First-principles data

According to DFT-HSE06, stannite copper zinc germanium sulfide in I$\bar{4}$2m, no. 121 (remark: doubtful: it includes the strain energy of another functional's geometry) has a relative energy E$_{rel}$ (reference: I$\bar{4}$ ordering) of 4.192 meV/atom.